Simulation summary

AcSBr in P4/nmm by PBEsol => elastic constant C13 28.43 GPa, elastic constant C33 88.50 GPa, elastic constant C44 11.62 GPa, Poisson's ratio (Hill average) 0.342, longitudinal speed of sound in a polycrystal 3.505 km/s, transverse speed of sound in a polycrystal 1.719 km/s
amorphous Ga2O3, Zn on Ga's site, mean over sites by HSE06 (remark: this method failed its lab check; a learned potential made the glass) => transition level above valence band (0/-1) 1.08 eV, transition level below conduction band (0/-1) 2.67 eV
Ni4Nb2O9 in Pbcn by r²SCAN+U => bulk modulus 180 GPa
FeOF in Pmn2<sub>1</sub>, absolute temperature 300 K by r²SCAN+U => cubic forces at classical thermal displacements percent of harmonic 16, four phonon percent of heat carrying phonons scattering 8, tunnelling percent of conductivity 4
Sc<sub>5</sub>P<sub>4</sub>Sb in R-3m by MGGAC => density of states within about 0.2 eV of the Fermi level 0.151 states/eV per atom
MgSr<sub>2</sub>BaSi<sub>2</sub>O<sub>8</sub> in P-3m1, Eu substituting for Sr (EuSr) by r²SCAN with HSE06 band edges (remark: Its formation energy is below zero at every Fermi level, so either the crystal takes up this defect in bulk, or a competing phase that would limit it isn't listed) => emission width at 300 K (electron capture at charge +1) 0.65 eV
VSn2S6 in C2/m by r²SCAN+D3(BJ) => bulk modulus 37 GPa
TiMgLi<sub>2</sub>Se<sub>4</sub> in I-4 by PBEsol => bulk modulus 33 GPa